formula  symmetry  system  expt.  method  remark  result
SrCuRuO5  C2/c  -  -  HSE06  -  calculated least direct gap 0.69 eV
ScMgCuSe$_3$  Cmcm  -  -  r2SCAN  -  mean on site force constant (Cu) 74 N/m; mean on site force constant (Mg) 31 N/m; mean on site force constant (Sc) 99 N/m; mean on site force constant (Se) 100 N/m
CdCuCs$_2$Br$_6$  I4/mmm  -  -  r²SCAN+U+rVV10  -  energy above hull 23 meV/atom; density 4.86 g/cm³
Ru$_3$Mn$_3$NbTa$_2$Ti$_3$  Cmm2  -  -  r2SCAN  without LO-TO splitting  highest zone-center phonon 342 cm-1
AlN(11-20)/BiGaO$_3$(001), lattice match 2  -  -  -  r²SCAN+rVV10  -  work of separation 2.58 J/m²; shortest distance across 1.79 Å; interface dipole -0.301 eV
Rb$_2$Sb$_4$S$_7$  P2$_1$/c  -  -  r²SCAN+rVV10  -  electron mass (at 14° from a) 0.19 m_e; electron mass (along b) 0.46 m_e; electron mass (at 14° from the normal to the ab plane) 1.3 m_e
Ta$_2$NiF$_{12}$  P-1  two-dimensional structure, layer number N = 1  -  HSE03  -  surface ionization energy 10.13 eV
amorphous Zn51Ga26Mg23 oxide  -  -  -  r²SCAN with HSE06's shift  a learned potential made the glass  refractive index at 633 nm 1.910
rhombohedral bismuth(III) telluride  -  p-type carriers  -  r²SCAN + spin-orbit coupling  The undoped crystal's own electrons and holes change the coefficient by 10 μV/K or more up to 10¹⁹ per cm³ at 300 K, up to 10²⁰ at 600 K and up to 10²⁰ at 900 K, and the second set's often at heavier doping and lower temperature too. Those values hang on the gap, and on giving electrons and holes the same relaxation time. r2SCAN usually makes a gap too narrow. HSE06 gives these bands a gap of 0.09 eV  Seebeck coefficient at 900 K (doping 1e+19 per cm³) 30 μV/K; Seebeck coefficient at 900 K (doping 1e+20 per cm³) 147 μV/K; Seebeck coefficient at 900 K (doping 1e+21 per cm³) 129 μV/K
Zn$_{15}$Mg$_2$K$_2$  R-3m  -  -  r2SCAN  -  bulk modulus 56 GPa
orthorhombic lanthanum indate  -  (001) surface, top layer O, then 2 O and La, from the bulk band edges  -  r2SCAN  -  surface electron affinity 2.08 eV
chalcopyrite CuInS2  I-42d  -  -  HSE06+D3  the highest polar mode's  TO phonon at Γ 342 cm⁻¹
Pd$_2$YGeSi  I4mm  -  -  r2SCAN  -  width of hyperbolic range 0.00 eV; mean interband ε2 from 800 to 2500 nm 26
ordered K$_{0.5}$Li$_{0.5}$RuO$_4$  C2/m  -  -  r2SCAN  -  mean Bader basin volume (K) 19.9 Å³; mean Bader basin volume (Li) 3.0 Å³; mean Bader basin volume (Ru) 11.9 Å³; mean Bader basin volume (O) 17.1 Å³
InZn$_2$Mg$_4$  R-3m  -  -  r2SCAN  -  permittivity at 633 nm (ε1) -31; permittivity at 633 nm (ε2) 25
UBi$_6$O$_{12}$  R-3  -  -  HSE06  -  calculated least direct gap 3.33 eV
Zn$_3$Rb$_4$CsF$_{12}$  Im-3m  -  -  r2SCAN  -  site moments (Cs) 0.04 μB; site moments (Zn) 0.11 μB
Al(001)–4H-structured SiC(11−20) interface  -  -  Al on SiC: Schottky barrier for electrons = 1.3 eV (300 K, n-type, highest reported value)  r²SCAN+rVV10 with HSE06 band edges  -  electron barrier 1.49 eV
AgAlTe2  Pmn21  +1.6% biaxial strain in the (100) plane  -  r2SCAN  -  energy relative to the unstrained cell 3.424 meV/atom; mean in-plane stress, positive in tension 1.103 GPa
hexagonal BN(0001) on a rhombohedral GeTe(11-20) substrate  -  -  -  r²SCAN+rVV10 with HSE06 band edges  -  valence offset (film less substrate) -2.29 eV; conduction offset (film less substrate) 2.52 eV
Al$_7$Mn$_5$Hf  Imm2  -  -  r2SCAN  -  mean Bader charge (Hf) 1.42 e; mean Bader charge (Mn) -1.04 e; mean Bader charge (Al) 0.54 e
MgMn3Se2Te2  P3m1  at 8 GPa  -  BLYP+SOC  -  density of states within about 0.2 eV of the Fermi level 0.562 states/eV per atom; largest spin moment on one atom 3.132 μB; largest orbital moment on one atom, in size 0.040 μB
ordered ZnSn$_{0.5}$Ge$_{0.5}$As$_2$  I-4  free carriers (electrons)  -  HSE06 + spin-orbit coupling  -  Seebeck coefficient at 600 K (doping 1e+18 per cm³) -235 μV/K; Seebeck coefficient at 600 K (doping 1e+19 per cm³) -115 μV/K; Seebeck coefficient at 600 K (doping 1e+20 per cm³) -113 μV/K
Al$_2$Fe$_2$Bi$_2$O$_9$  Pbam  -  -  r²SCAN+U  -  calculated least direct gap 2.73 eV
chalcopyrite LiGaTe2  I-42d  -  -  vdW-DF-cx  -  formation energy -0.57 eV/atom
(11-20)-oriented TiAlBiPbO6 surface  #160  -  -  r2SCAN  -  surface ionization energy 4.86 eV
AlCoLa$_3$S$_7$  P6$_3$  -  -  r2SCAN  -  volume 22.8 Å³/atom
C$_{11}$H$_{14}$N$_2$OS  P-1  -  -  r²SCAN+rVV10  -  electrons per atom (filled shells, N 2p) 3.6; band centre from the valence band top (filled shells, N 2p) -5.97 eV; electrons per atom (filled shells, S 3p) 4.4; band centre from the valence band top (filled shells, S 3p) -1.15 eV
AgBiO2  C2/c  -  -  r²SCANh  -  calculated least direct gap 2.02 eV; density 8.03 g/cm³; energy above competing phases 65 meV/atom
MgHf2Ga2  P4/mbm  -  -  r2SCAN  -  absorption of a small sphere in water (400 to 700 nm) 15 μm²/μm³; absorption of a small sphere in water (700 to 1350 nm) 4.0 μm²/μm³
Bi6Cr5Se16  P-1  -  -  r2SCAN  -  magnetisation 0.26 T; spin polarisation at Fermi level 16 %
HfMgN$_2$  Pnma  -  -  r2SCAN  -  electron Frohlich coupling 1.15; electron polaron binding 91 meV; electron polaron mass 0.72 m_e; hole Frohlich coupling 1.07; hole polaron binding 85 meV; hole polaron mass 0.57 m_e